Computed values

| compound | symmetry | case | theory | result |
|---|---|---|---|---|
| C12H16Cl2AuN4O2 | P-1 | - | r2SCAN+D3(BJ) | d$_{max}$ from Cl to its first coordination shell 2.670 angstrom |
| Na$_{4}$GaCl$_{5}$ | #12 | +2% (001) biaxial strain | HSE | d$_{max}$ from Cl to its first coordination shell 3.034 angstrom; perpendicular strain ε$_{⊥}$ along the (001) normal -1.442 % |